DFT results

| Crystal | Symmetry | Method | Result |
|---|---|---|---|
| Sr2PtSnO6 | P21/c | DFT-r2SCAN | u_rms(Sn) along a at 298 K 0.056 Å; RMS atomic displacement (Sn, b axis, 298 K) 0.055 Å; r.m.s. amplitude of thermal vibration of Sn along the c-axis at T = 298 K 0.057 Å; u_rms(O) along a at 298 K 0.084 Å; RMS atomic displacement (O, b axis, 298 K) 0.094 Å; r.m.s. amplitude of thermal vibration of O along the c-axis at T = 298 K 0.088 Å |
| YBO3 | Cmcm | DFT-r2SCAN | u_rms(Y) along a at 298 K 0.062 Å; RMS atomic displacement (Y, b axis, 298 K) 0.061 Å; r.m.s. amplitude of thermal vibration of Y along the c-axis at T = 298 K 0.058 Å; u_rms(B) along a at 298 K 0.064 Å; RMS atomic displacement (B, b axis, 298 K) 0.064 Å; r.m.s. amplitude of thermal vibration of B along the c-axis at T = 298 K 0.059 Å |
| Hf2ZrC3 | P-3m1 | DFT-r2SCAN | r.m.s. amplitude of thermal vibration of Hf along the c-axis at T = 298 K 0.047 Å; √⟨u_⊥c²⟩ of Hf at 298 K 0.047 Å; r.m.s. amplitude of thermal vibration of Zr along the c-axis at T = 298 K 0.048 Å; √⟨u_⊥c²⟩ of Zr at 298 K 0.047 Å; r.m.s. amplitude of thermal vibration of C along the c-axis at T = 298 K 0.059 Å; √⟨u_⊥c²⟩ of C at 298 K 0.059 Å |
| SrNi2(AsO4)2 | R-3 | r2SCAN+U | r.m.s. amplitude of thermal vibration of O along the c-axis at T = 298 K 0.100 Å; √⟨u_⊥c²⟩ of O at 298 K 0.091 Å |
| Ca2PtN2 | I4/mmm | DFT-r2SCAN | r.m.s. amplitude of thermal vibration of Ca along the c-axis at T = 298 K 0.078 Å; √⟨u_⊥c²⟩ of Ca at 298 K 0.080 Å; r.m.s. amplitude of thermal vibration of Pt along the c-axis at T = 298 K 0.065 Å; √⟨u_⊥c²⟩ of Pt at 298 K 0.081 Å; r.m.s. amplitude of thermal vibration of N along the c-axis at T = 298 K 0.073 Å; √⟨u_⊥c²⟩ of N at 298 K 0.090 Å |
| Cu2GaAlSe4 | I-42m | DFT-r2SCAN | r.m.s. amplitude of thermal vibration of Se along the c-axis at T = 298 K 0.092 Å; √⟨u_⊥c²⟩ of Se at 298 K 0.096 Å |
| Rb2MgFeH6 | P-3m1 | DFT-r2SCAN | r.m.s. amplitude of thermal vibration of Rb along the c-axis at T = 298 K 0.167 Å; √⟨u_⊥c²⟩ of Rb at 298 K 0.139 Å; r.m.s. amplitude of thermal vibration of Mg along the c-axis at T = 298 K 0.094 Å; √⟨u_⊥c²⟩ of Mg at 298 K 0.126 Å; r.m.s. amplitude of thermal vibration of Fe along the c-axis at T = 298 K 0.090 Å; √⟨u_⊥c²⟩ of Fe at 298 K 0.114 Å |